At the DFT (r2SCAN) level, cubic In2O3 shows a static k value of 10.5.

At the r²SCAN+U and HSE06 level, Na3TiCl6 (P21/c) shows a static k value of 9.2.

At the DFT (r2SCAN) level, Al2In2SnO8 (C2/m) shows a static k value of 8.3.

At the r²SCAN+U and HSE06 level, Sr2FeO3Cl (P4/nmm) shows a static k value of 15.0.

According to DFT (r2SCAN), GaAlO3 (Pna21) has a static k value of 14.5.

According to DFT (PBEsol), rock-salt SrPo has a static k value of 12.6.

According to DFT (r2SCAN), LaGeSbO6 (P312) has a static k value of 14.4.

At the DFT (r2SCAN) level, Al3GaO4 (P1) shows a static k value of 6.7.

At the r²SCAN+D3(BJ) level, LiRhS2 (P-3m1) (+4.5% shear strain between [0001] and [1-100]) shows a static k value of 16.8.

At the DFT (r2SCAN) level, enargite-type Cu3PS4 shows a static k value of 9.9.

According to DFT (r2SCAN), Rb2BiSbO4 (C2) (under uniaxial strain of -3% in the [100] direction) has a static k value of 10.4.

According to r²SCAN and r²SCAN+rVV10, α-HgS has a static k value of 16.9. In experiments on it, the static permittivity is 20 (cinnabar, at 1 MHz).